DFT results

According to r²SCAN, Mo2N (space group #59) has a volume of the unit cell of 71.70 Å³, a number of formula units Z of 2 and a volume per atom of 11.95 Å³.
According to r²SCAN, LaPt4Cd (space group #216) has a volume of the unit cell of 451.7 Å³ and a number of formula units Z of 4.
According to OFR2, Rb2HCl (space group #123) has a volume of the unit cell (4 atoms) of 127.8 Å³.
At the r²SCAN level, antifluorite Ca2Sn shows a volume of the unit cell of 429.4 Å³ and a number of atoms in the cell of 12.